r2SCAN predicts that Cd3CrSe4 in P-42m (remark: the magnetic order is undecided) has a net moment m per formula unit of 0.00 μB.
PBE predicts that Pd<sub>2</sub>LiK<sub>3</sub>O<sub>6</sub> in C2/m, #12 has a net moment per formula unit of 0.00 μB.
PBEsol predicts that K2FeO3 in Cmcm has a magnetic moment per formula unit of 0.00 μB.
r2SCAN gives Y3IrC in Pnma a total magnetic moment per formula unit of 0.00 μB.